DFT results

DFT-r2SCAN predicts that orthorhombic Y2CuAs (yttrium copper arsenide) (space group Amm2) has a ΔE_f of -0.94 eV per atom.

r2SCAN and r2SCAN+rVV10 gives triclinic C10H12Nd2O14 (space group P-1) a static relative permittivity of 5.1.